Simulation summary

Task: estimate the HSE06 result for Cd incorporated on the Zn sublattice in K₂NaZnF₆ (potassium sodium zinc fluoride) (I4/m, no. 87) (on 1 of 4 sublattice sites) (remark: doubtful: the cell isn't fully relaxed).
Answer: density of states within about 0.4 eV of the Fermi level 0.448 states/eV per atom

Task: estimate the r2SCAN result for the (100) surface plane of Sr₂CaZn₉ intermetallic (C2/m, no. 12) (t_film = 4.5 Å) (remark: doubtful).
Answer: density of states within about 0.2 eV of the Fermi level 0.697 states/eV per atom